DFT results

tetragonal La₂RuPt₃Ge₄ in P4̄m2
functional: r2SCAN
second-order elastic constant C11: 224 GPa
second-order elastic constant C12: 94.7 GPa
second-order elastic constant C13: 112 GPa
second-order elastic constant C33: 200 GPa
second-order elastic constant C44: 70.2 GPa
second-order elastic constant C66: 62.5 GPa

triclinic Rb₂In₂(Te₄O₁₀)(TeO₃)₂ in P1̄, Te_{In} center, site 1f at 0.5 0 0.5
functional: HSE06
(+3/+1) transition level above the valence band: 1.36 eV
(+3/+1) transition level below the conduction band: 2.95 eV

NbWS2Se2 in Cm, neutral Cu interstitial, 24-atom cell, from the pure elements
functional: r²SCAN+D3(BJ)
defect formation enthalpy ΔHf: -0.37 eV

Mg2Rh3In in Cmmm
functional: r2SCAN
cell volume per atom: 15.3 Å3/atom